Simulation summary

RhPb$_2$ (space group Cmce, No. 64); MACE-MPA-0 (machine-learned potential); formation energy per atom -0.05 eV atom⁻¹
Pt$_2$VTeSe$_5$ (space group Cm, No. 8); optPBE-vdW (remark: doubtful: it relaxed to a cell whose proportions differ from the given one's by over 8%); formation energy per atom -0.40 eV atom⁻¹
Ti5Ag (space group Cmmm); r2SCAN; formation energy per atom 0.04 eV atom⁻¹
Cs$_2$Na$_2$HgP$_2$ (space group R$\bar{3}$m, No. 166); HSE06; formation energy per atom -0.35 eV atom⁻¹
Cu$_2$PdAuSn$_2$ (space group I4mm, No. 107), (1,1) superlattice; r2SCAN+SOC (remark: doubtful: it includes the strain energy of another functional's geometry); formation energy per atom -0.15 eV atom⁻¹
AgAu$_5$Zn$_6$ (space group Immm, No. 71); r2SCAN; formation energy per atom -0.20 eV atom⁻¹
Co3Ni2Cu2 (space group R3m); r2SCAN; formation energy per atom 0.04 eV atom⁻¹
TlAcSeS (space group R3m, No. 160); r2SCAN+rVV10; formation energy per atom -1.68 eV atom⁻¹
Fe3Ni24Ge4Sb (space group Pm-3m); r2SCAN; formation energy per atom -0.15 eV atom⁻¹
CsRbAg$_2$Cd$_2$Se$_4$ (space group P$\bar{4}$m2, No. 115), (1,1) superlattice; MACE-MPA-0+D3(BJ) (machine-learned potential); formation energy per atom -0.69 eV atom⁻¹
heteromorphite (Pb$_7$Sb$_8$S$_{19}$); r2SCAN+rVV10; formation energy per atom -0.47 eV atom⁻¹
TlInF$_2$ (space group Imma, No. 74); vdW-DF-cx; formation energy per atom -1.76 eV atom⁻¹